Simulation summary

- ThHg6 in P4/mmm, No. 123: r2SCAN meta-GGA magnetic moment 0.00 μB per formula unit
- La6Ti5TcSb5AsO36 in C2, No. 5: r2SCAN meta-GGA (remark: the magnetic order is undecided) magnetic moment 3.00 μB per formula unit
- K5NaS3 in P3m1, No. 156: HSEsol magnetic moment 0.00 μB per formula unit
- Re3Ru2OsB9 in P-62m, No. 189: r2SCAN meta-GGA magnetic moment 0.00 μB per formula unit
- TlHS in Pnma, No. 62: vdW-DF-cx magnetic moment 0.00 μB per formula unit
- VW2Se4Te2 in P3m1, No. 156: r2SCAN meta-GGA magnetic moment 1.00 μB per formula unit
- LiAu7 in Fm-3m, No. 225: r2SCAN meta-GGA magnetic moment 0.00 μB per formula unit
- ZnInGeAs3 in I-42d, No. 122: r2SCAN meta-GGA magnetic moment 0.00 μB per formula unit